Within r2SCAN, monoclinic MoW4V (C2/m) is found to have a compression modulus of 292 GPa.

Within r2SCAN, Sr2NiScPO3 (P4/nmm) is found to have a compression modulus of 103 GPa.

orthorhombic MgY2BaO5 (Immm) was studied in r2SCAN, where its compression modulus equals 137 GPa.

rhombohedral BiSr4O3 (R-3m) was studied in r²SCAN+rVV10, where its compression modulus equals 71 GPa.